DFT results

Crystal, Symmetry, System, Method, Remark, Result
AuAsS, "Pca2_1, no. 29", conduction-band electrons, HSE06 with spin–orbit coupling, -, peak τ-scaled power factor σS²/τ at room temperature under the constraint abs(S) ≥ 100 μV K⁻¹ 5.1 ×10¹⁰ W/(m K² s); peak τ-scaled power factor σS²/τ at 600 K under the constraint abs(S) ≥ 100 μV K⁻¹ 20 ×10¹⁰ W/(m K² s)
K4ZnAs2, "R-3m, no. 166", positive charge carriers (holes), r2SCAN with spin–orbit coupling, "The undoped crystal's own electrons and holes change the coefficient by 10 μV/K or more up to 10¹⁸ per cm³ at 900 K, and the second set's often at heavier doping and lower temperature too. Those values hang on the gap, and on giving electrons and holes the same relaxation time. r2SCAN usually makes a gap too narrow. HSE06 gives these bands a gap of 1.41 eV", max. power factor/τ (T = 300 K) 16 ×10¹⁰ W/(m K² s); max. power factor/τ (T = 600 K) 16 ×10¹⁰ W/(m K² s); max. power factor/τ (T = 900 K) 16 ×10¹⁰ W/(m K² s)
Rb3AlO3, "C2/m, no. 12", positive charge carriers (holes), r2SCAN with spin–orbit coupling, "The holes are so heavy that they may hop rather than move in bands, which the calculation assumes", max. power factor/τ (T = 300 K) 7.2 ×10¹⁰ W/(m K² s); max. power factor/τ (T = 600 K) 7.5 ×10¹⁰ W/(m K² s); max. power factor/τ (T = 900 K) 7.0 ×10¹⁰ W/(m K² s)
Zn2AlO2N, "Cmc2_1, no. 36", positive charge carriers (holes), r2SCAN with spin–orbit coupling, -, max. power factor/τ (T = 300 K) 13 ×10¹⁰ W/(m K² s); max. power factor/τ (T = 600 K) 34 ×10¹⁰ W/(m K² s); max. power factor/τ (T = 900 K) 44 ×10¹⁰ W/(m K² s)
Ca2Bi2Se5, "P-3m1, no. 164", positive charge carriers (holes), r2SCAN with spin–orbit coupling, "The undoped crystal's own electrons and holes change the coefficient by 10 μV/K or more up to 10¹⁸ per cm³ at 600 K and up to 10¹⁹ at 900 K, and the second set's often at heavier doping and lower temperature too. Those values, of which some even have their sign reversed, hang on the gap, and on giving electrons and holes the same relaxation time. r2SCAN usually makes a gap too narrow. HSE06 gives these bands a gap of 0.72 eV", peak τ-scaled power factor σS²/τ at 900 K under the constraint abs(S) ≥ 100 μV K⁻¹ 6.5 ×10¹⁰ W/(m K² s)
Sb4O5Br2, "P2_1/c, no. 14", conduction-band electrons, r2SCAN with spin–orbit coupling, -, peak τ-scaled power factor σS²/τ at room temperature under the constraint abs(S) ≥ 100 μV K⁻¹ 4.7 ×10¹⁰ W/(m K² s)
CuGaTeSe, "I2_12_12_1, no. 24", positive charge carriers (holes), r2SCAN with spin–orbit coupling, "The undoped crystal's own electrons and holes change the coefficient by 10 μV/K or more up to 10¹⁸ per cm³ at 600 K and up to 10¹⁹ at 900 K, and the second set's often at heavier doping and lower temperature too. Those values, of which some even have their sign reversed, hang on the gap, and on giving electrons and holes the same relaxation time. r2SCAN usually makes a gap too narrow. HSE06 gives these bands a gap of 1.09 eV", peak τ-scaled power factor σS²/τ at room temperature under the constraint abs(S) ≥ 100 μV K⁻¹ 5.9 ×10¹⁰ W/(m K² s); peak τ-scaled power factor σS²/τ at 600 K under the constraint abs(S) ≥ 100 μV K⁻¹ 27 ×10¹⁰ W/(m K² s)
zinc orthoborate, "P-1, no. 2", positive charge carriers (holes), HSE06 with spin–orbit coupling, -, max. power factor/τ (T = 300 K) 9.2 ×10¹⁰ W/(m K² s); max. power factor/τ (T = 600 K) 12 ×10¹⁰ W/(m K² s); max. power factor/τ (T = 900 K) 13 ×10¹⁰ W/(m K² s)
Sn3TeS8, "R-3m, no. 166", conduction-band electrons, HSE06 with spin–orbit coupling, -, max. power factor/τ (T = 300 K) 5.6 ×10¹⁰ W/(m K² s); max. power factor/τ (T = 600 K) 15 ×10¹⁰ W/(m K² s); max. power factor/τ (T = 900 K) 28 ×10¹⁰ W/(m K² s)
IrSF, "P3m1, no. 156", conduction-band electrons, HSE06 with spin–orbit coupling, -, max. power factor/τ (T = 300 K) 20 ×10¹⁰ W/(m K² s); max. power factor/τ (T = 600 K) 47 ×10¹⁰ W/(m K² s); max. power factor/τ (T = 900 K) 64 ×10¹⁰ W/(m K² s)
Ag2TeF6, "P4_2/mnm, no. 136", positive charge carriers (holes), r2SCAN with spin–orbit coupling, -, max. power factor/τ (T = 300 K) 13 ×10¹⁰ W/(m K² s); max. power factor/τ (T = 600 K) 24 ×10¹⁰ W/(m K² s); max. power factor/τ (T = 900 K) 32 ×10¹⁰ W/(m K² s)
Ru2NbAl, Fm-3m, holes, HSE06 with spin–orbit coupling, -, peak τ-scaled power factor σS²/τ at room temperature under the constraint abs(S) ≥ 100 μV K⁻¹ 9.0 ×10¹⁰ W/(m K² s); peak τ-scaled power factor σS²/τ at 600 K under the constraint abs(S) ≥ 100 μV K⁻¹ 41 ×10¹⁰ W/(m K² s)
thallium(I) tungstate, "P-3m1, no. 164", positive charge carriers (holes), r2SCAN with spin–orbit coupling, -, max. power factor/τ (T = 300 K) 16 ×10¹⁰ W/(m K² s); max. power factor/τ (T = 600 K) 22 ×10¹⁰ W/(m K² s); max. power factor/τ (T = 900 K) 23 ×10¹⁰ W/(m K² s)
bismuth scandate, "Pnma, no. 62", positive charge carriers (holes), HSE06 with spin–orbit coupling, -, max. power factor/τ (T = 300 K) 24 ×10¹⁰ W/(m K² s); max. power factor/τ (T = 600 K) 42 ×10¹⁰ W/(m K² s); max. power factor/τ (T = 900 K) 48 ×10¹⁰ W/(m K² s)
indium β-alumina (InAl11O17), -, conduction-band electrons, r2SCAN with spin–orbit coupling, -, max. power factor/τ (T = 300 K) 14 ×10¹⁰ W/(m K² s); max. power factor/τ (T = 600 K) 20 ×10¹⁰ W/(m K² s); max. power factor/τ (T = 900 K) 22 ×10¹⁰ W/(m K² s)
silver mercury iodide, "I-4, no. 82", conduction-band electrons, r2SCAN with spin–orbit coupling, -, max. power factor/τ (T = 300 K) 3.5 ×10¹⁰ W/(m K² s); max. power factor/τ (T = 600 K) 9.3 ×10¹⁰ W/(m K² s); max. power factor/τ (T = 900 K) 14 ×10¹⁰ W/(m K² s)
Au7P10I, "P-31m, no. 162", positive charge carriers (holes), HSE06 with spin–orbit coupling, -, max. power factor/τ (T = 300 K) 19 ×10¹⁰ W/(m K² s); max. power factor/τ (T = 600 K) 29 ×10¹⁰ W/(m K² s); max. power factor/τ (T = 900 K) 32 ×10¹⁰ W/(m K² s)
BaIn2Te4, "Cccm, no. 66", conduction-band electrons, HSE06 with spin–orbit coupling, -, peak τ-scaled power factor σS²/τ at room temperature under the constraint abs(S) ≥ 100 μV K⁻¹ 2.2 ×10¹⁰ W/(m K² s); peak τ-scaled power factor σS²/τ at 600 K under the constraint abs(S) ≥ 100 μV K⁻¹ 15 ×10¹⁰ W/(m K² s)
MgHfN2, "R-3m, no. 166", conduction-band electrons, r2SCAN with spin–orbit coupling, -, max. power factor/τ (T = 300 K) 11 ×10¹⁰ W/(m K² s); max. power factor/τ (T = 600 K) 30 ×10¹⁰ W/(m K² s); max. power factor/τ (T = 900 K) 54 ×10¹⁰ W/(m K² s)
BiGaS3, "Ama2, no. 40", conduction-band electrons, HSE06 with spin–orbit coupling, -, max. power factor/τ (T = 300 K) 4.9 ×10¹⁰ W/(m K² s); max. power factor/τ (T = 600 K) 11 ×10¹⁰ W/(m K² s); max. power factor/τ (T = 900 K) 17 ×10¹⁰ W/(m K² s)
Tl2ZrS3, P21/m, electrons, r2SCAN with spin–orbit coupling, "The undoped crystal's own electrons and holes change the coefficient by 10 μV/K or more up to 10¹⁸ per cm³ at 900 K, and the second set's often at heavier doping and lower temperature too. Those values hang on the gap, and on giving electrons and holes the same relaxation time. r2SCAN usually makes a gap too narrow. HSE06 gives these bands a gap of 1.31 eV", max. power factor/τ (T = 300 K) 15 ×10¹⁰ W/(m K² s); max. power factor/τ (T = 600 K) 32 ×10¹⁰ W/(m K² s); max. power factor/τ (T = 900 K) 48 ×10¹⁰ W/(m K² s)
chalcopyrite CuGaS2, I-42d, holes, r2SCAN with spin–orbit coupling, -, peak τ-scaled power factor σS²/τ at room temperature under the constraint abs(S) ≥ 100 μV K⁻¹ 14 ×10¹⁰ W/(m K² s)
thallium dihydrogen phosphite, "Pna2_1, no. 33", positive charge carriers (holes), r2SCAN with spin–orbit coupling, -, max. power factor/τ (T = 300 K) 10 ×10¹⁰ W/(m K² s); max. power factor/τ (T = 600 K) 19 ×10¹⁰ W/(m K² s); max. power factor/τ (T = 900 K) 23 ×10¹⁰ W/(m K² s)
ScGaO3, "R-3, no. 148", positive charge carriers (holes), r2SCAN with spin–orbit coupling, -, max. power factor/τ (T = 300 K) 50 ×10¹⁰ W/(m K² s); max. power factor/τ (T = 600 K) 63 ×10¹⁰ W/(m K² s); max. power factor/τ (T = 900 K) 64 ×10¹⁰ W/(m K² s)